{"compound": "RuYbCa2O6", "space_group": "P21/c, no. 14", "method": "r²SCAN shifted to the HSE06 gap", "calculated absorption onset energy minus bandgap [eV]": 0.26, "threshold energy for direct absorption of 10 per micrometer [eV]": 3.48, "absorption coefficient at 589 nm from direct transitions [per μm]": 0.00, "ideal solar conversion efficiency of a 0.5 micron thick PV cell without phonon-assisted absorption [%]": 7.7}
{"compound": "stannite SnCdCu2S4", "method": "BLYP", "highest phonon frequency at q = 0 for the cell used in the calculation [cm^-1]": 295.1}
{"compound": "C14H16O2", "space_group": "P-1, no. 2", "method": "HSE06 hybrid DFT", "calculated direct band gap [eV]": 5.69, "bandgap calculated with spin–orbit coupling (SOC) [eV]": 5.69}
{"compound": "In2PtZr", "space_group": "Cmcm, no. 63", "method": "r2SCAN meta-GGA", "heat of formation [eV atom⁻¹]": -0.60}